MoLu₂O₆ (space group I4₁/acd); r2SCAN shifted to the HSE06 gap; direct absorption onset at α = 1 μm⁻¹ 3.59 eV; theoretical onset–gap separation (E_onset − E_gap) 0.12 eV; direct absorption onset at α = 10 μm⁻¹ 4.44 eV; direct absorption coefficient at 589 nm 0.00 per μm; maximum theoretical PV efficiency for a 0.5-micrometer-thick absorber (direct absorption only) 0.9 %
HgNa₄I₄ (space group I4/m); r2SCAN+rVV10 shifted to the HSE06 gap; direct absorption onset at α = 1 μm⁻¹ 4.59 eV; theoretical onset–gap separation (E_onset − E_gap) 0.01 eV; direct absorption onset at α = 10 μm⁻¹ 4.78 eV; direct absorption coefficient at 589 nm 0.00 per μm; maximum theoretical PV efficiency for a 0.5-micrometer-thick absorber (direct absorption only) 0.0 %
NpNaCsBr₆ (space group P-31c); r2SCAN+rVV10 shifted to the HSE06 gap; direct absorption onset at α = 1 μm⁻¹ 3.30 eV; theoretical onset–gap separation (E_onset − E_gap) 0.05 eV; direct absorption onset at α = 10 μm⁻¹ 3.94 eV; direct absorption coefficient at 589 nm 0.00 per μm; maximum theoretical PV efficiency for a 0.5-micrometer-thick absorber (direct absorption only) 0.8 %
C₂₂H₂₄La₂O₁₆ (space group P-1); r2SCAN+rVV10 shifted to the HSE06 gap; direct absorption onset at α = 1 μm⁻¹ 4.73 eV; theoretical onset–gap separation (E_onset − E_gap) 0.10 eV; direct absorption onset at α = 10 μm⁻¹ 4.73 eV; direct absorption coefficient at 589 nm 0.00 per μm; maximum theoretical PV efficiency for a 0.5-micrometer-thick absorber (direct absorption only) 0.0 %
Ba2V(BO3)2 (space group C2/m); r2SCAN+U shifted to the HSE06 gap; direct absorption onset at α = 1 μm⁻¹ 4.11 eV; theoretical onset–gap separation (E_onset − E_gap) 0.40 eV; direct absorption onset at α = 10 μm⁻¹ 7.16 eV; direct absorption coefficient at 589 nm 0.00 per μm; maximum theoretical PV efficiency for a 0.5-micrometer-thick absorber (direct absorption only) 0.0 %
C₁₂H₁₄AgF₆N₆P (space group C2/c); r2SCAN+rVV10 shifted to the HSE06 gap; direct absorption onset at α = 1 μm⁻¹ 3.11 eV; theoretical onset–gap separation (E_onset − E_gap) 0.06 eV; direct absorption onset at α = 10 μm⁻¹ 3.36 eV; direct absorption coefficient at 589 nm 0.00 per μm; maximum theoretical PV efficiency for a 0.5-micrometer-thick absorber (direct absorption only) 3.2 %
NaTl3Mo2O8 (space group P-3m1); r2SCAN shifted to the HSE06 gap; direct absorption onset at α = 1 μm⁻¹ 4.60 eV; theoretical onset–gap separation (E_onset − E_gap) 0.18 eV; direct absorption onset at α = 10 μm⁻¹ 4.93 eV; direct absorption coefficient at 589 nm 0.00 per μm; maximum theoretical PV efficiency for a 0.5-micrometer-thick absorber (direct absorption only) 0.0 %
AlO(OH) (space group Pmn21); r2SCAN shifted to the HSE06 gap; direct absorption onset at α = 1 μm⁻¹ 7.92 eV; theoretical onset–gap separation (E_onset − E_gap) 0.06 eV; direct absorption onset at α = 10 μm⁻¹ 8.76 eV; direct absorption coefficient at 589 nm 0.00 per μm; maximum theoretical PV efficiency for a 0.5-micrometer-thick absorber (direct absorption only) 0.0 %
Cs3Rb2TlBr6 (space group C2/m); r2SCAN+rVV10 shifted to the HSE06 gap; direct absorption onset at α = 1 μm⁻¹ 4.77 eV; theoretical onset–gap separation (E_onset − E_gap) 0.10 eV; direct absorption onset at α = 10 μm⁻¹ 5.38 eV; direct absorption coefficient at 589 nm 0.00 per μm; maximum theoretical PV efficiency for a 0.5-micrometer-thick absorber (direct absorption only) 0.0 %
CdMnAl4Se8 (space group P-4); r2SCAN+rVV10 shifted to the HSE06 gap; direct absorption onset at α = 1 μm⁻¹ 3.36 eV; theoretical onset–gap separation (E_onset − E_gap) 0.18 eV; direct absorption onset at α = 10 μm⁻¹ 4.06 eV; direct absorption coefficient at 589 nm 0.00 per μm; maximum theoretical PV efficiency for a 0.5-micrometer-thick absorber (direct absorption only) 1.9 %
Cs2LiCr3F12 (space group R-3m); r2SCAN+U shifted to the HSE06 gap; direct absorption onset at α = 1 μm⁻¹ 5.01 eV; theoretical onset–gap separation (E_onset − E_gap) 0.16 eV; direct absorption onset at α = 10 μm⁻¹ 8.12 eV; direct absorption coefficient at 589 nm 0.00 per μm; maximum theoretical PV efficiency for a 0.5-micrometer-thick absorber (direct absorption only) 0.0 %
Cs2Mn(SeO4)2·6H2O (space group P21/c); r2SCAN+U shifted to the HSE06 gap; direct absorption onset at α = 1 μm⁻¹ 6.78 eV; theoretical onset–gap separation (E_onset − E_gap) 2.44 eV; direct absorption onset at α = 10 μm⁻¹ 7.27 eV; direct absorption coefficient at 589 nm 0.00 per μm; maximum theoretical PV efficiency for a 0.5-micrometer-thick absorber (direct absorption only) 0.0 %